[r2SCAN with HSE06 band edges] LaSi on Si(001), with segregated Se (remark: this method failed its lab check): ΦBn = 0.26 eV, ΦBp = 0.86 eV
[r2SCAN+rVV10 with HSE06 band edges] Pd3P2S8(0001) covered by MgPd(111) (remark: this method failed a lab check: a barrier's change between two metals on one substrate): ΦBn = 0.45 eV, ΦBp = 2.07 eV
[r2SCAN+rVV10 with HSE06 band edges] Ir(110)–ML WSSe (Se side down) interface (remark: this method failed a lab check: a barrier's change between two contacts, against spectra): ΦBn = 1.04 eV, ΦBp = 0.893 eV
[r2SCAN+rVV10 with HSE06 band edges] interface between Ni(111) and YTaO4(010): ΦBn = 1.26 eV
[r2SCAN+rVV10 with HSE06 band edges] GaF3(0001) covered by WN(0001) (remark: this method failed a lab check: a barrier's change between two metals on one substrate): ΦBn = 1.22 eV, ΦBp = 6.54 eV
[r2SCAN+rVV10 with HSE06 band edges] tetragonal BaTiO3(110) covered by LaCuO3(01-12) (remark: this method failed a lab check: a barrier's change between two metals on one substrate): ΦBn = 2.39 eV, ΦBp = 0.90 eV
[r2SCAN with HSE06 band edges] Sc3CoC4/c-BN(110) (remark: this method failed its lab check): ΦBn = 2.53 eV, ΦBp = 3.25 eV
[r2SCAN+rVV10 with HSE06 band edges] Ba2ZnN2(001) covered by Cu(100) (remark: this method failed a lab check: a barrier's change between two metals on one substrate): ΦBn = 0.721 eV, ΦBp = 0.463 eV